{"formula": "CsCr₅Se₈", "sg": "C2/m", "case": "2 GPa", "xc": "r²SCAN", "longest Cr–neighbour distance in the first coordination sphere [Å]": 2.644, "volume change [%]": -3.539}